First-principles data

Formula & Space group & Theory & Unit cell volume (8 atoms) [Å³] \\
\hline
In$_3$GaPAs$_3$ & P3m1 & rMS-RPBEl & 215.8 \\